Calculated properties

[DFT (r2SCAN)] Cu3SiS4 (I-42m): C11 = 115 GPa, C12 = 77.3 GPa, C13 = 76.4 GPa, C33 = 123 GPa, C44 = 48.0 GPa, C66 = 48.8 GPa
[DFT (r2SCAN)] ZrTaAl2 (Pnma): C44 = 111 GPa, C55 = 84.2 GPa, C66 = 105 GPa
[DFT (r2SCAN)] Tb2Al3Si2 (C2/m): C44 = 92.8 GPa, C55 = 70.3 GPa, C66 = 70.6 GPa, C15 = 4.7 GPa, C25 = 2.9 GPa, C35 = 3.4 GPa
[DFT (r2SCAN)] AgMg2F5 (Cmcm): C11 = 176 GPa, C12 = 55.8 GPa, C13 = 71.8 GPa, C22 = 83.1 GPa, C23 = 45.0 GPa, C33 = 136 GPa